DFT results

zircon-type scandium orthophosphate [I41/amd] by DFT (r2SCAN) (remark: the highest of several in any direction) → LO phonon frequency at Γ 1199 cm^-1